1. 2H-WTe2, tungsten-site vacancy: r2SCAN+rVV10 with HSE06 band edges (2-/1-) double acceptor level above the valence band 1.04 eV, (2-/1-) double acceptor level below the conduction band 0.20 eV
2. Ta2NbW8 (C2/m): MS-PBEl electronic density of states near the Fermi level (within about 0.4 eV) 0.419 states/eV per atom
3. rhombohedral In4Al3P4As3 (R3m, No. 160), at 1 GPa: r²SCAN atomic volume 24 Å^3/atom
4. CeCo2Si2 (I4/mmm), (001) surface, ending in half a plane of Ce over Si: r²SCAN local moment on the cerium atoms nearest the surface 0.96 μB, local moment on the cobalt atoms nearest the surface 0.77 μB
5. IrGe4(0001) on TlI(010): r2SCAN+rVV10 d_min (film–substrate) 2.81 Å
6. monoclinic InAl5 (C2/m, No. 12): r²SCAN ρ × λ (worst axis) 6.80 ×10⁻¹⁶ Ω m²
7. Li7B18Cl (Amm2): r²SCAN avg. Bader charge (Li) 0.89 e, avg. Bader charge (B) -0.29 e, avg. Bader charge (Cl) -0.94 e
8. Ba3Si2As4 (C2/c), Ge on As's site, site 8f at 0.25 0.2 0.29: HSE (0/1+) donor level above the valence band 0.29 eV, (0/1+) donor level below the conduction band 1.04 eV, (1-/0) acceptor level above the valence band 0.87 eV, (1-/0) acceptor level below the conduction band 0.45 eV
9. Ca3RhSn3 (C2/m): r²SCAN calculated band gap 0.0 eV
10. monoclinic C26H30O19 (C2, No. 5): r2SCAN+rVV10 avg. Bader charge (C) 0.49 e, avg. Bader charge (H) 0.33 e, avg. Bader charge (O) -1.19 e
11. Pb6B10O21 (P-1), O vacancy, site 2i at 0.35 0.42 0.2: r2SCAN with HSE06 band edges (remark: further charges may be stable) (0/2+) transition level above the valence band 3.05 eV, (0/2+) transition level below the conduction band 1.31 eV
12. orthorhombic NaAgZnF4 (Imma, No. 74), antisite zinc on the sodium sublattice, in the growth that favours it most: r2SCAN with HSE06 band edges (remark: further charges may be stable) energy of formation for net charge -1 with the electron chemical potential at the VBM 5.88 eV
13. ZrMo2Al4 (I4/mmm): r²SCAN unscreened Drude ħω_p 3.35 eV, lowest of the three principal unscreened plasma energies 3.27 eV, lowest plasmon excitation energy 17.82 eV, absorptance averaged over the solar spectrum in the opaque limit 44 %, fraction of daylight transmitted by a 10-nm-thick film 29 %, width of the energy range where the principal components of Re ε differ in sign 0.00 eV
14. tetragonal Tl3Cu2Br2Cl5 (I4/mmm, No. 139): HSE calculated smallest valence-to-conduction band separation at the same k-point 1.02 eV
15. cubic SrSi2: r²SCAN DOS at the Fermi level 0.11 per eV per atom
16. tetragonal Hf5Rh4Cu (P4/mmm, No. 123): r²SCAN ρ × λ (worst axis) 24.6 ×10⁻¹⁶ Ω m²